DFT results

Mo4Nb3Ta2 (space group P-3m1) / MACE-MPA-0 (machine-learned potential) / cell volume V (9 atoms) 153.0 Å³
Au5SnY6 (space group Cmmm) / DFT-PBEsol / unit cell volume 550.8 Å³ / number of atoms in the cell 24
AlPb2 (space group I4/mmm) / DFT-PBE / unit cell volume (6 atoms) 164.7 Å³
GaNiTa (space group Pnma) / DFT-r2SCAN / volume of the conventional unit cell 168.5 Å³ / number of formula units Z 4
B2FeW (space group Pnma) / DFT-PBEsol / volume of the unit cell 144.9 Å³ / number of formula units Z 4
AsGe2PRu4Sr2 (space group Amm2) / SCAN+rVV10 / cell volume 368.6 Å³ / number of formula units Z 2
K2SnZn (space group P6_3/mmc) / r2SCAN+rVV10 / volume of the unit cell (Z = 2) 260.7 Å³ / volume per atom 32.59 Å³
BaIrSn3 (space group I4mm) / DFT-r2SCAN / conventional cell volume (10 atoms) 266.5 Å³
FeNi2Te4 (space group C2/m) / DFT-r2SCAN / volume of the unit cell 279.2 Å³ / number of formula units Z 2
AlTa2W (space group P4_2/mmc) / DFT-r2SCAN / unit cell volume 132.8 Å³ / number of formula units Z 2 / volume per atom 16.61 Å³
FLuSe (space group P-6m2) / r2SCAN+D3(BJ) / volume of the conventional unit cell 51.28 Å³ / number of formula units Z 1
BeCd2HgTe4 (space group Pmn2_1) / r2SCAN+rVV10 / conventional cell volume 496.5 Å³ / number of formula units Z 2